DFT results

We ran r2SCAN on lanthanum copper aluminum silicide (La₂CuAl₆Si₄) in R3̄m (remark: metallic, and in good metals electrons carry most of the heat) and found that its K/G is 1.58, its vl is 6.35 km/s, its transverse speed of sound is 3.72 km/s, its average sound velocity is 4.13 km/s, its θD is 450 K and its minimum phonon thermal conductivity is 1.0 W/m-K.

When silver magnesium vanadium oxide (AgMgVO₄) in I4̄ is calculated with r2SCAN, the K/G is 3.92, the vl is 4.63 km/s, the transverse speed of sound is 2.02 km/s, the average sound velocity is 2.28 km/s, the θD is 272 K and the minimum phonon thermal conductivity is 0.78 W/m-K.

When Mo₄MnSiB₂ in I4/mcm is calculated with r2SCAN (remark: metallic, and in good metals electrons carry most of the heat), the K/G is 1.77, the vl is 7.45 km/s, the transverse speed of sound is 4.23 km/s, the average sound velocity is 4.70 km/s, the θD is 609 K and the minimum phonon thermal conductivity is 1.7 W/m-K.

When intermetallic YZnGa in P6₃/mmc is calculated with r2SCAN (remark: metallic, and in good metals electrons carry most of the heat), the K/G is 1.28, the vl is 5.15 km/s, the transverse speed of sound is 3.18 km/s, the average sound velocity is 3.51 km/s, the θD is 384 K and the minimum phonon thermal conductivity is 0.87 W/m-K.